r2SCAN + spin-orbit coupling predicts that cesium copper oxide (CsCuO) (Cmcm) (remark: The undoped crystal's own electrons and holes change the coefficient by 10 μV/K or more up to 10¹⁸ per cm³ at 900 K, and the second set's often at heavier doping and lower temperature too. Those values hang on the gap, and on giving electrons and holes the same relaxation time. r2SCAN usually makes a gap too narrow. HSE06 gives these bands a gap of 2.20 eV) has a σ/τ (undoped, 600 K) of 7.7e-05 ×10¹⁸ per Ω m s and a σ/τ (undoped, 900 K) of 0.0077 ×10¹⁸ per Ω m s.
r2SCAN + spin-orbit coupling gives tin sulfide (SnS) (P-1) (remark: The undoped crystal's own electrons and holes change the coefficient by 10 μV/K or more up to 10¹⁸ per cm³ at 900 K, and the second set's often at heavier doping and lower temperature too. Those values hang on the gap, and on giving electrons and holes the same relaxation time. r2SCAN usually makes a gap too narrow. HSE06 gives these bands a gap of 0.99 eV) a σ/τ (undoped, 600 K) of 0.0036 ×10¹⁸ per Ω m s and a σ/τ (undoped, 900 K) of 0.077 ×10¹⁸ per Ω m s.
r2SCAN + spin-orbit coupling predicts that trigonal Te (remark: The undoped crystal's own electrons and holes change the coefficient by 10 μV/K or more up to 10¹⁸ per cm³ at 300 K, up to 10¹⁹ at 600 K and up to 10²⁰ at 900 K, and the second set's often at heavier doping and lower temperature too. Those values hang on the gap, and on giving electrons and holes the same relaxation time. r2SCAN usually makes a gap too narrow. HSE06 gives these bands a gap of 0.37 eV) has an undoped electrical conductivity over relaxation time along the a axis at room temperature of 0.045 ×10¹⁸ per Ω m s, an undoped electrical conductivity over relaxation time along the a axis at 600 K of 0.53 ×10¹⁸ per Ω m s, an undoped electrical conductivity over relaxation time along the a axis at 900 K of 2.1 ×10¹⁸ per Ω m s, a c-axis electrical conductivity per relaxation time σ/τ of the undoped material at room temperature of 0.048 ×10¹⁸ per Ω m s, a c-axis electrical conductivity per relaxation time σ/τ of the undoped material at 600 K of 0.80 ×10¹⁸ per Ω m s and a c-axis electrical conductivity per relaxation time σ/τ of the undoped material at 900 K of 4.1 ×10¹⁸ per Ω m s.
r2SCAN + spin-orbit coupling gives calcium telluride (CaTe2) (I4/mcm) (remark: The undoped crystal's own electrons and holes change the coefficient by 10 μV/K or more up to 10¹⁸ per cm³ at 300 K, up to 10¹⁹ at 600 K and up to 10²⁰ at 900 K, and the second set's often at heavier doping and lower temperature too. Those values, of which some even have their sign reversed, hang on the gap, and on giving electrons and holes the same relaxation time. r2SCAN usually makes a gap too narrow. HSE06 gives these bands a gap of 0.58 eV) a σ/τ (undoped, 300 K) of 0.020 ×10¹⁸ per Ω m s, a σ/τ (undoped, 600 K) of 0.80 ×10¹⁸ per Ω m s and a σ/τ (undoped, 900 K) of 3.4 ×10¹⁸ per Ω m s.
r2SCAN + spin-orbit coupling predicts that Ag2HgGeO4 (Fmm2) (remark: The undoped crystal's own electrons and holes change the coefficient by 10 μV/K or more up to 10²¹ per cm³ at 300 K, up to 10²¹ at 600 K and up to 10²¹ at 900 K, and the second set's often at heavier doping and lower temperature too. Those values, of which some even have their sign reversed, hang on the overlap, and on giving electrons and holes the same relaxation time. r2SCAN can close a real gap. HSE06 gives these bands a gap of 0.81 eV) has a σ/τ (undoped, 300 K) of 5.4 ×10¹⁸ per Ω m s, a σ/τ (undoped, 600 K) of 9.1 ×10¹⁸ per Ω m s and a σ/τ (undoped, 900 K) of 14 ×10¹⁸ per Ω m s.
r2SCAN + spin-orbit coupling gives cadmium zinc oxide (Cd4ZnO5) (I4) (remark: The undoped crystal's own electrons and holes change the coefficient by 10 μV/K or more up to 10¹⁹ per cm³ at 300 K, up to 10²⁰ at 600 K and up to 10²⁰ at 900 K, and the second set's often at heavier doping and lower temperature too. Those values, of which some even have their sign reversed, hang on the gap, and on giving electrons and holes the same relaxation time. r2SCAN usually makes a gap too narrow. HSE06 gives these bands a gap of 1.05 eV) an undoped electrical conductivity over relaxation time along the a axis at room temperature of 0.074 ×10¹⁸ per Ω m s, an undoped electrical conductivity over relaxation time along the a axis at 600 K of 1.3 ×10¹⁸ per Ω m s, an undoped electrical conductivity over relaxation time along the a axis at 900 K of 3.9 ×10¹⁸ per Ω m s, a c-axis electrical conductivity per relaxation time σ/τ of the undoped material at room temperature of 0.067 ×10¹⁸ per Ω m s, a c-axis electrical conductivity per relaxation time σ/τ of the undoped material at 600 K of 1.3 ×10¹⁸ per Ω m s and a c-axis electrical conductivity per relaxation time σ/τ of the undoped material at 900 K of 3.9 ×10¹⁸ per Ω m s.
r2SCAN + spin-orbit coupling predicts that Sn5TeS4 (C2/m) (remark: The undoped crystal's own electrons and holes change the coefficient by 10 μV/K or more up to 10¹⁹ per cm³ at 300 K, up to 10¹⁹ at 600 K and up to 10²⁰ at 900 K, and the second set's often at heavier doping and lower temperature too. Those values hang on the gap, and on giving electrons and holes the same relaxation time. r2SCAN can close a real gap. HSE06 gives these bands no gap) has a lowest principal conductivity over scattering time at 600 K without doping of 4.0 ×10¹⁸ per Ω m s and a lowest principal conductivity over scattering time at 900 K without doping of 8.4 ×10¹⁸ per Ω m s.
r2SCAN + spin-orbit coupling gives beta-ZnP2 (P2_1/c) (remark: The undoped crystal's own electrons and holes change the coefficient by 10 μV/K or more up to 10¹⁸ per cm³ at 900 K, and the second set's often at heavier doping and lower temperature too. Those values hang on the gap, and on giving electrons and holes the same relaxation time. r2SCAN usually makes a gap too narrow. HSE06 gives these bands a gap of 1.45 eV) a σ/τ (undoped, 600 K) of 0.00068 ×10¹⁸ per Ω m s and a σ/τ (undoped, 900 K) of 0.030 ×10¹⁸ per Ω m s.
r2SCAN + spin-orbit coupling predicts that β-K2Te2 (remark: The undoped crystal's own electrons and holes change the coefficient by 10 μV/K or more up to 10¹⁹ per cm³ at 900 K, and the second set's often at heavier doping and lower temperature too. Those values hang on the gap, and on giving electrons and holes the same relaxation time. r2SCAN usually makes a gap too narrow. HSE06 gives these bands a gap of 1.19 eV) has a σ/τ (undoped, 600 K) of 0.0024 ×10¹⁸ per Ω m s and a σ/τ (undoped, 900 K) of 0.045 ×10¹⁸ per Ω m s.
r2SCAN + spin-orbit coupling predicts that Cu2ZnSiSe2S2 (C2) has a σ/τ (undoped, 900 K) of 0.0039 ×10¹⁸ per Ω m s.
r2SCAN + spin-orbit coupling predicts that potassium copper oxide (KCuO) (I4/mmm) (remark: The undoped crystal's own electrons and holes change the coefficient by 10 μV/K or more up to 10¹⁸ per cm³ at 900 K, and the second set's often at heavier doping and lower temperature too. Those values hang on the gap, and on giving electrons and holes the same relaxation time. r2SCAN usually makes a gap too narrow; The holes are so heavy that they may hop rather than move in bands, which the calculation assumes) has a σ/τ (undoped, 900 K) of 0.00081 ×10¹⁸ per Ω m s.
r2SCAN + spin-orbit coupling predicts that LaInOSe2 (P4/nmm) (remark: The undoped crystal's own electrons and holes change the coefficient by 10 μV/K or more up to 10¹⁸ per cm³ at 900 K, and the second set's often at heavier doping and lower temperature too. Those values hang on the gap, and on giving electrons and holes the same relaxation time. r2SCAN usually makes a gap too narrow. HSE06 gives these bands a gap of 1.59 eV) has an undoped electrical conductivity over relaxation time along the a axis at 600 K of 0.00024 ×10¹⁸ per Ω m s, an undoped electrical conductivity over relaxation time along the a axis at 900 K of 0.013 ×10¹⁸ per Ω m s, a c-axis electrical conductivity per relaxation time σ/τ of the undoped material at 600 K of 1.6e-05 ×10¹⁸ per Ω m s and a c-axis electrical conductivity per relaxation time σ/τ of the undoped material at 900 K of 0.00076 ×10¹⁸ per Ω m s.